Crystal & Symmetry & System & Method & Median phonon mean free path for heat conduction [nm] & Median group velocity vg of the heat carriers [km s⁻¹] & Median τ of heat-carrying phonons [ps] \\
\hline
La2MoO6 & I41/acd & at 600 K & r2SCAN & 3.2 & 2.6 & 1.7 \\
Bi2ZnMnO6 & R3 & at 300 K & r2SCAN+U & 36 & 2.4 & 15 \\
S8Sb3Ta & #166 & 300 K & r2SCAN+rVV10 & 38 & 2.7 & 18 \\
CsNiCl3 (cesium nickel chloride) & #194 & 300 K & r2SCAN+U+rVV10 & 8.4 & 2.1 & 3.4 \\
δ-Al3FeSi2 & #60 & 300 K & r2SCAN & 39 & 4.4 & 7.5 \\
Ta4N5 (tantalum nitride) & #87 & 300 K & r2SCAN & 77 & 2.8 & 27 \\
B6Ba7O18Pt & #148 & 300 K & r2SCAN & 23 & 2.0 & 9.1 \\
KLiS (potassium lithium sulfide) & #129 & 600 K & r2SCAN & 7.1 & 2.9 & 2.1 \\
NiScON & P4/mmm & at 300 K & r2SCAN & 200 & 4.5 & 39 \\
graphite (C) & P63/mmc & at 300 K & r2SCAN+rVV10 & 440 & 8.7 & 10 \\
AuInTe2 (gold indium telluride) & #121 & 300 K & r2SCAN+rVV10 & 25 & 1.4 & 18 \\
Ba3TaAs3O & Pnma & at 600 K & r2SCAN+rVV10 & 11 & 1.7 & 5.9 \\
Cu3S2Se2V & #35 & 300 K & r2SCAN & 110 & 2.0 & 46 \\
Ba3CoNb2O9 & P-3m1 & at 600 K & r2SCAN+U & 11 & 2.9 & 3.2 \\
Sr3YCoO6 (strontium yttrium cobalt oxide) & #167 & 300 K & r2SCAN+U & 33 & 3.3 & 8.1 \\
MgSiAsP & I212121 & at 600 K & r2SCAN & 86 & 3.2 & 22 \\
Gd2MoO6 & I41/acd & at 300 K & r2SCAN & 3.2 & 2.4 & 2.0 \\
CrMoF6 (chromium molybdenum fluoride) & #148 & 300 K & r2SCAN+U & 34 & 3.5 & 9.6 \\
CaCrF4 (calcium chromium fluoride) & #140 & 300 K & r2SCAN+U & 27 & 3.1 & 6.6 \\
titanite (CaO5SiTi) & #15 & 300 K & r2SCAN & 3.9 & 3.5 & 1.3 \\
BNd3O9W & #173 & 600 K & r2SCAN & 13 & 2.7 & 4.4 \\
Ca2SeS & R-3m & at 600 K & r2SCAN & 13 & 2.6 & 4.9 \\
fluorite-type F2Ra & - & 300 K & r2SCAN & 64 & 1.8 & 25 \\
AsSeI & P21/c & at 300 K & r2SCAN+rVV10 & 11 & 1.3 & 8.1 \\